DFT results

1. monoclinic ZrTiO4 in C2/m, #12: r²SCAN cell volume V 319.7 Å³, number of atoms in the cell 24
2. tetragonal HfNbSi in P4/nmm, #129: r²SCAN cell volume V (6 atoms) 106.3 Å³, volume per atom 17.72 Å³
3. monoclinic Sr6Se2Te3S in Cm, #8: GGA-PBEsol (remark: doubtful: it relaxed to a cell whose proportions differ from the given one's by over 8%) cell volume V (24 atoms) 773.7 Å³, volume per atom 32.24 Å³
4. GeSSe in C2/m: PBE+D3(BJ) cell volume V 250.6 Å³, number of atoms in the cell 12
5. tetragonal Sr2CoO2Cl2 in I4/mmm, #139: r2SCAN+rVV10 cell volume V 244.2 Å³, number of atoms in the cell 14
6. alpha-NaS: GGA-PBE cell volume V (12 atoms) 275.4 Å³, volume per atom 22.95 Å³
7. InAl3PAs3 in P3m1: PET-MAD-S 1.6 (machine-learned potential) cell volume V 188.9 Å³, number of atoms in the cell 8, volume per atom 23.62 Å³
8. orthorhombic Zr3SiO8 in Cmmm, #65: GGA-PBE cell volume V 282.8 Å³, number of atoms in the cell 24
9. Ga3AlO6 in Cm: GFN1-xTB (tight binding) cell volume V 221.1 Å³, number of atoms in the cell 20, volume per atom 11.05 Å³
10. cubic Be3Mn4Si3O12S in P-43n, #218: r2SCAN+U, at 300 K with vibrations cell volume V (Z = 2) 575.9 Å³, volume per atom 12.52 Å³
11. orthorhombic Hf4V2Ge5 in Ibam, #72: PET-OMat-S (machine-learned potential) cell volume V 750.2 Å³, number of atoms in the cell 44
12. monoclinic MgSn3PbSe5 in Cm, #8: GGA-PBEsol cell volume V 515.3 Å³, number of atoms in the cell 20